First-principles data

When MgGa2HfO6 in R3 is calculated with r2SCAN shifted to the HSE06 gap, the no(589 nm) is 1.97 and the index of refraction along c at a wavelength of 589 nm is 1.93.
We ran r2SCAN+rVV10 shifted to the HSE06 gap on C11H9ClN2O2 in P-1 and found that its refractive index at 589 nm for light polarized at 49° to b is 1.50, its refractive index at 589 nm for light polarized at 33° to a is 1.96 and its refractive index at 589 nm for light polarized at 42° to b is 2.13.
We ran r2SCAN+rVV10 shifted to the HSE06 gap on triclinic C₂H₈Cl₂N₄O₂Zn in P1̄ and found that its n(589 nm) at 29° from c is 1.61, its refractive index at 589 nm for light polarized at 28° to b is 1.64 and its refractive index at 589 nm for light polarized at 37° to a is 1.68.
We ran r2SCAN+rVV10 shifted to the HSE06 gap on monoclinic C₁₅H₂₁BrO in P2₁ and found that its n(589 nm) at 33° from c is 1.66, its refractive index n along [010] at λ = 589 nm is 1.67 and its refractive index at 589 nm for light polarized at 35° to a is 1.71.
We ran r2SCAN shifted to the HSE06 gap on NaAlH3BP2O10 in C2/c and found that its n(589 nm) at 47° from c is 1.57, its refractive index n along [010] at λ = 589 nm is 1.58 and its refractive index at 589 nm for light polarized at 20° to a is 1.62.
When monoclinic Cr1 H2 O10 P3 in P2₁/c is calculated with r2SCAN+U shifted to the HSE06 gap, the n(589 nm) at 21° from c is 1.60, the refractive index n along [010] at λ = 589 nm is 1.63 and the refractive index at 589 nm for light polarized at 44° to a is 1.64.
We ran r2SCAN+rVV10 shifted to the HSE06 gap on monoclinic C₁₀H₂₂Cl₄Cu₂N₂ in P2₁/c and found that its refractive index at 589 nm for light polarized at 20° to a is 1.69, its refractive index n along [010] at λ = 589 nm is 1.69 and its n(589 nm) at 11° from c is 1.73.
When monoclinic Ag3 Ga1 O8 P2 in C2/m is calculated with r2SCAN shifted to the HSE06 gap, the n(589 nm) at 18° from c is 1.89, the refractive index n along [010] at λ = 589 nm is 1.91 and the refractive index at 589 nm for light polarized at 12° to a is 1.91.
We ran r2SCAN shifted to the HSE06 gap on PuBO3 in P21/m and found that its n(589 nm) at 17° from c is 1.86, its refractive index n along [010] at λ = 589 nm is 1.94 and its refractive index at 589 nm for light polarized at 33° to a is 1.98.
We ran r2SCAN+U shifted to the HSE06 gap on rhombohedral Cs2 Mo1 O12 U3 in R3̄m and found that its no(589 nm) is 2.25 and its index of refraction along c at a wavelength of 589 nm is 3.07.
We ran r2SCAN shifted to the HSE06 gap + SOC on monoclinic Bi1 Ca2 F1 in P2₁/c and found that its refractive index n along [010] at λ = 589 nm is 3.40, its n(589 nm) at 9° from c is 3.51 and its refractive index at 589 nm nearly parallel to a* is 3.81.
When rhombohedral Mg4 Mn6 O15 Tl1 in R32 is calculated with r2SCAN+U shifted to the HSE06 gap, the no(589 nm) is 2.79 and the index of refraction along c at a wavelength of 589 nm is 2.94.
When CuNpF6 in I4/m is calculated with r2SCAN shifted to the HSE06 gap, the no(589 nm) is 1.54 and the index of refraction along c at a wavelength of 589 nm is 1.52.
We ran r2SCAN+rVV10 shifted to the HSE06 gap on orthorhombic Ba1 Mn1 Sr1 Te3 in Cmcm and found that its real part of the refractive index for E ∥ a at 589 nm is 2.75, its refractive index n along [010] at λ = 589 nm is 2.68 and its index of refraction along c at a wavelength of 589 nm is 2.75.
We ran r2SCAN shifted to the HSE06 gap on trigonal Mg1 O6 Sn1 Te1 in P3̄1c and found that its no(589 nm) is 1.98 and its index of refraction along c at a wavelength of 589 nm is 1.95.
We ran r2SCAN+rVV10 shifted to the HSE06 gap on triclinic C₁₁H₉N₅OS in P1̄ and found that its refractive index at 589 nm for light polarized at 16° to a is 1.67, its n(589 nm) at 35° from c is 1.91 and its refractive index at 589 nm for light polarized at 11° to b is 2.06.
We ran r2SCAN+rVV10 shifted to the HSE06 gap on HgIn5Br6 in C2/m and found that its refractive index at 589 nm for light polarized at 49° to a is 2.24, its n(589 nm) at 36° from c is 2.73 and its refractive index n along [010] at λ = 589 nm is 3.27.
When monoclinic Bi1 Rh2 Sb1 Zr2 in Pm is calculated with r2SCAN shifted to the HSE06 gap, the refractive index n along [010] at λ = 589 nm is 5.29, the n(589 nm) at 44° from c is 5.31 and the refractive index at 589 nm for light polarized at 25° to a is 5.33.
When trigonal Cl6 Li1 Rb1 Ru1 in P312 is calculated with r2SCAN+rVV10 shifted to the HSE06 gap, the no(589 nm) is 1.43 and the index of refraction along c at a wavelength of 589 nm is 1.91.
When orthorhombic Cs1 F6 Pd1 Sr1 in Imma is calculated with r2SCAN shifted to the HSE06 gap, the real part of the refractive index for E ∥ a at 589 nm is 1.61, the refractive index n along [010] at λ = 589 nm is 1.85 and the index of refraction along c at a wavelength of 589 nm is 1.62.
We ran r2SCAN+U shifted to the HSE06 gap on monoclinic Ca2 Nb1 O6 W1 in P2₁/c and found that its refractive index at 589 nm for light polarized nearly perpendicular to the ab plane is 1.87, its refractive index n along [010] at λ = 589 nm is 1.85 and its refractive index at 589 nm for light polarized at 8° to a is 1.98.
When triclinic C₂₂H₁₂F₈N₆NiO₂ in P1̄ is calculated with r2SCAN+rVV10 shifted to the HSE06 gap, the refractive index at 589 nm for light polarized at 53° to b is 1.51, the n(589 nm) at 11° from c is 2.07 and the refractive index at 589 nm for light polarized at 36° to a is 2.20.
When rhombohedral ordered SnAs₀.₅P₀.₅ in R3m is calculated with r2SCAN+rVV10 shifted to the HSE06 gap, the no(589 nm) is 4.12 and the index of refraction along c at a wavelength of 589 nm is 3.73.
We ran r2SCAN shifted to the HSE06 gap on monoclinic Cr1 Ho2 O6 in C2/c and found that its refractive index n along [010] at λ = 589 nm is 2.32, its n(589 nm) at 3° from c is 2.33 and its refractive index at 589 nm nearly parallel to a* is 2.42.